Calculated properties

## CaAgGe2 (space group P21/m)
DFT (r2SCAN) results
(ρλ)_max (worst transport axis): 31.4 ×10⁻¹⁶ Ω m²